DFT results

Crystal & Symmetry & Case & Method & Remark & Result \\
\hline
Be$_2$SnSiAs$_4$ & I-4 & Al replacing Be (Al$_\text{Be}$), site 2c at 0 0.5 0.25, in the growth that favours it most & r²SCAN with HSE06 band edges & - & defect formation energy of the +1 charge state for E$_F$ at the valence band edge -0.30 eV; defect formation energy of the 0 charge state for E$_F$ at the valence band edge 0.99 eV \\
Cr(SO$_4$)F & P-1 & - & r²SCAN+U & without LO-TO splitting & highest phonon wavenumber at q = 0 (without LO–TO splitting) 1196 cm^-1 \\
Cd2OSe & I-42d & - & PET-OMat-S (machine-learned potential) & without LO-TO splitting & highest phonon wavenumber at q = 0 (without LO–TO splitting) 393 cm^-1 \\
HfNbMn$_3$Ge & P6$_3$mc & double counting: fixed, bands: r2scan, kelvin: 600 & r²SCAN+DMFT at 600 K with a fixed double counting, paramagnetic & - & DMFT-calculated electronic gap of the paramagnet 0.0 eV; largest long-lived local moment along one axis in paramagnetic DMFT 1.21 μB; largest DMFT instantaneous on-site magnetic moment (z component) 2.33 μB \\
NaPtPS$_4$ & I4/mcm & - & DFT-r2SCAN & - & static dielectric constant ε$_0$ 7.5 \\
PbHgS$_2$ & Pmn2$_1$ & at 1 GPa & LC-ωPBE & - & calculated E$_{gap}$ 5.12 eV \\
ZnBe2Te3 & Cc & electrons & HSE06 + spin-orbit coupling & - & thermoelectric power (TEP) at 300 K with doping of 1e+18 per cubic centimetre -490 μV/K; thermoelectric power (TEP) at 300 K with doping of 1e+19 per cubic centimetre -298 μV/K; thermoelectric power (TEP) at 300 K with doping of 1e+20 per cubic centimetre -138 μV/K; thermoelectric power (TEP) at 300 K with doping of 1e+21 per cubic centimetre -37 μV/K \\
Hf$_3$FeAl$_{12}$ & P4/mmm & - & DFT-r2SCAN & - & product of resistivity and electron mean free path along the least favourable axis 29.3 ×10⁻¹⁶ Ω m² \\
RbSrAlF$_6$ & Imma & - & DFT-r2SCAN & - & calculated E$_{gap}$ 7.61 eV \\
La$_2$MgIrO$_6$(0 1 0) surface & P2$_1$/c & terminated by half a plane of O, with half a plane of O, La, O, MgIr, O, La and 2 O beneath, from the bulk band edges & DFT-r2SCAN & - & surface electron affinity χ 4.12 eV \\
Na$_2$AuP & Cmcm & - & DFT-r2SCAN & - & calculated E$_{gap}$ 0.51 eV \\
ordered Ga$_{0.5}$Al$_{0.5}$F$_3$ & R32 & - & DFT-r2SCAN & - & theoretical density 3.94 g/cm^3; ΔE vs. competing phases 4 meV atom⁻¹; cohesive energy E$_c$ 4.85 eV atom⁻¹ \\
ScInO$_3$ & R-3 & O vacancy (V$_\text{O}$) & r²SCAN with HSE06 band edges & further charges may be stable & number of unpaired electrons (q = +2) 0.00; number of unpaired electrons (q = +1) 1; number of unpaired electrons (q = 0) 0.00 \\
vertical In2Se3-tet/arsenene heterostructure of monolayers & - & - & r²SCAN+rVV10 & - & E$_b$ 11.80 meV/Å²; vertical distance between the layers 3.616 Å; interface dipole 0.004 eV \\
Ac$_2$Zn$_3$P$_4$ & P2$_1$/m & no spin & r²SCAN+rVV10 & - & average volume per atom 22.4 Å^3/atom \\
Ga$_{0.65}$Sc$_{0.35}$TaO$_4$ & P2/c & configurationally random alloy & DFT-r2SCAN & - & formation energy -2.96 eV atom⁻¹ \\
ordered Hf$_{0.5}$Zr$_{0.5}$O$_2$ & Pc & Sc-Ga pair (Sc$_\text{Hf}$–Ga$_\text{Hf}$), an ordered alloy & PBE0 & Ga_Hf–Sc_Hf(-4) can rearrange into a lower defect; some electrons of Ga_Hf–Sc_Hf(-4) may be the host's own; the host may rearrange around Ga_Hf–Sc_Hf(-4); some electrons of Ga_Hf(-3) may be the host's own; the host may rearrange around Ga_Hf(-3) & pair binding energy for (Ga$_\text{Hf}$–Sc$_\text{Hf}$)′′′′ formed from Ga$_\text{Hf}$′′′ + Sc$_\text{Hf}$′ (energy released on pairing) -0.33 eV \\
fcc Pt (110)/rhombohedral RbLaO$_2$ (10-14), fit 2 & - & - & r²SCAN+rVV10 with HSE06 band edges & this method failed a lab check: a barrier's change between two metals on one substrate & Φ$_{Bn}$ 2.17 eV; Φ$_{Bp}$ 2.57 eV \\
La3CuSnSe7 & P63 & La on Cu's site, in the growth that favours it most & r²SCAN+rVV10 with HSE06 band edges & further charges may be stable & formation energy (E$_F$ = E$_g$/2) 2.44 eV \\
Y$_3$As$_2$Te(1 1 0) surface & I4/mmm & - & DFT-r2SCAN & - & work function Φ 3.13 eV \\
RbLiHfS3 & Cmcm & - & DFT-r2SCAN & - & B/G ratio 1.39; longitudinal wave velocity 4.14 km s⁻¹; transverse speed of sound 2.51 km s⁻¹; Debye-averaged speed of sound 2.77 km s⁻¹; Debye temperature (Θ$_D$) 291 K; κ$_L$,min 0.63 W/(m·K) \\
LaY$_2$Mg$_3$RhIr$_2$ & Amm2 & - & DFT-r2SCAN & - & density of states at the Fermi energy including spin-orbit interaction 0.54 per eV per atom; binding energy per atom relative to free atoms (SOC included) 4.56 eV atom⁻¹ \\
Sc$_3$N$_2$ & P-3m1 & - & DFT-r2SCAN & - & average Bader volume per Sc atom 11.6 Å3; average Bader volume per N atom 14.7 Å3 \\
Ba$_5$SrO$_6$ & C2/m & Ni replacing Sr (Ni$_\text{Sr}$), in the growth that favours it most & r²SCAN with HSE06 band edges & - & defect formation energy of the 0 charge state for E$_F$ at the valence band edge 1.60 eV; defect formation energy of the -1 charge state for E$_F$ at the valence band edge 4.02 eV; defect formation energy of the -2 charge state for E$_F$ at the valence band edge 7.17 eV \\
NdRh3B2 & P6/mmm, hexagonal & - & DFT-r2SCAN & - & interband imaginary permittivity ε″ at 3 eV 13; interband imaginary permittivity ε″ at 5 eV 7.9 \\
K3InAs2 & Ibam & - & r²SCAN+rVV10 & - & average volume per atom 32.9 Å^3/atom \\
AgHg$_2$InTe$_4$ & I-42m & - & r²SCAN+rVV10 & - & theoretical density 6.91 g/cm^3; ΔE vs. competing phases 1 meV atom⁻¹; cohesive energy E$_c$ 2.41 eV atom⁻¹ \\
GaSnO$_2$ & R-3m & - & DFT-r2SCAN & - & bulk modulus B$_0$ 147 GPa \\
CsAgHfTe$_3$ & P2$_1$/m & Cs-on-Ag antisite (Cs$_\text{Ag}$), in the growth that favours it most & r²SCAN+rVV10 with HSE06 band edges & - & formation energy (E$_F$ = E$_g$/2) 2.79 eV \\
SrLa$_2$O$_4$ & C2/m & - & rVV10 & - & θ$_D$^el 184.9 K \\
InAsS$_4$ & I-4 & S vacancy (V$_\text{S}$) & r²SCAN+rVV10 with HSE06 band edges & - & zero-phonon line for hole capture in charge state -1 2.13 eV; lattice reorganization energy λ (h⁺ capture, initial q = -1) 0.57 eV; mean phonon energy ħω for hole capture at q = -1 22 meV; lower bound on the Huang–Rhys factor S for hole capture in charge state -1 25.3; classical hole capture barrier (q = -1) 1.07 eV; PL band maximum ħω_max for radiative capture of a VBM hole in charge state -1 1.56 eV \\
Ba$_2$NiPd$_3$Sb$_4$ & P-4m2 & - & DFT-r2SCAN & - & density of states at the Fermi energy including spin-orbit interaction 0.54 per eV per atom \\